{"compound": "AgSr2Ba2", "space_group": "#123", "method": "rMS-RPBEl", "volume of the conventional unit cell (5 atoms) [Å³]": 279.7}
{"compound": "V2GdO4", "space_group": "#141", "method": "DFT-r2SCAN", "volume of the conventional unit cell (28 atoms) [Å³]": 320.0}
{"compound": "KMgBi", "space_group": "P4/nmm", "method": "DFT-r2SCAN", "volume of the conventional unit cell [Å³]": 201.4, "number of atoms in the cell": 6, "volume per atom [Å³]": 33.57}
{"compound": "InWO4", "space_group": "P-1", "method": "DFT-r2SCAN", "volume of the conventional unit cell (12 atoms) [Å³]": 143.2}
{"compound": "TlNaO2", "space_group": "#160", "method": "DFT-PBEsol", "volume of the conventional unit cell (hexagonal axes) [Å³]": 166.5, "number of formula units Z": 3, "volume per atom [Å³]": 13.88}
{"compound": "Ga2SbBi", "space_group": "#160", "method": "DFT-PBEsol", "volume of the conventional unit cell (hexagonal axes, Z = 3) [Å³]": 361.1}
{"compound": "BiCaBa3Te2Br", "space_group": "#71", "method": "DFT-r2SCAN", "volume of the conventional unit cell (Z = 2) [Å³]": 657.4, "volume per atom [Å³]": 41.09}
{"compound": "Ga5Ba4LiSe12", "space_group": "#114", "method": "LAK", "volume of the conventional unit cell [Å³]": 1283, "number of atoms in the cell": 44}
{"compound": "Zr2MoC", "space_group": "P63/mmc", "method": "DFT-r2SCAN", "volume of the conventional unit cell [Å³]": 131.0, "number of formula units Z": 2, "volume per atom [Å³]": 16.38}
{"compound": "AuPtK", "space_group": "#74", "method": "DFT-r2SCAN", "volume of the conventional unit cell (Z = 4) [Å³]": 249.5}
{"compound": "Ag2Ti", "space_group": "#139", "method": "DFT-r2SCAN", "volume of the conventional unit cell (6 atoms) [Å³]": 101.7}
{"compound": "AgCs", "space_group": "#166", "method": "r2SCAN+rVV10", "volume of the conventional unit cell (hexagonal axes, 12 atoms) [Å³]": 602.8}
{"compound": "Sr2Pt4As3", "space_group": "I-4m2", "method": "DFT-r2SCAN", "volume of the conventional unit cell (18 atoms) [Å³]": 372.2, "volume per atom [Å³]": 20.68}
{"compound": "C6H5Br3Se", "space_group": "#15", "method": "r2SCAN+rVV10", "volume of the conventional unit cell [Å³]": 1885, "number of formula units Z": 8, "volume per atom [Å³]": 15.71}
{"compound": "Sn7Ge5", "space_group": "#8", "method": "DFT-r2SCAN", "volume of the conventional unit cell (24 atoms) [Å³]": 576.5}
{"compound": "Al3NAs2", "space_group": "#119", "method": "DFT-r2SCAN", "volume of the conventional unit cell (Z = 2) [Å³]": 212.5, "volume per atom [Å³]": 17.71}
{"compound": "PtHfSe2Te2", "space_group": "#12", "method": "optB88-vdW", "volume of the conventional unit cell (12 atoms) [Å³]": 318.3}
{"compound": "AlAgPtRu", "space_group": "#216", "method": "DFT-HSE06", "remark": "doubtful", "volume of the conventional unit cell [Å³]": 246.0, "number of atoms in the cell": 16}
{"compound": "CrMo7N8", "space_group": "#156", "method": "BLYP", "volume of the conventional unit cell (16 atoms) [Å³]": 166.5}
{"compound": "VNbMg4As6", "space_group": "#8", "method": "DFT-PBEsol", "remark": "doubtful: it relaxed to a cell whose proportions differ from the given one's by over 8%", "volume of the conventional unit cell (24 atoms) [Å³]": 541.5}
{"compound": "SnSi2", "space_group": "#156", "method": "DFT-PBEsol", "volume of the conventional unit cell [Å³]": 291.6, "number of formula units Z": 4}
{"compound": "LiSbS2", "space_group": "#15", "method": "DFT (LDA)", "remark": "doubtful", "volume of the conventional unit cell (16 atoms) [Å³]": 307.3, "volume per atom [Å³]": 19.21}
{"compound": "SrGeP2O8", "space_group": "C2/m", "method": "DFT (LDA)", "volume of the conventional unit cell [Å³]": 279.3, "number of formula units Z": 2}
{"compound": "Al3MgBa", "space_group": "#119", "method": "DFT-PBEsol", "volume of the conventional unit cell (Z = 2) [Å³]": 244.4, "volume per atom [Å³]": 24.44}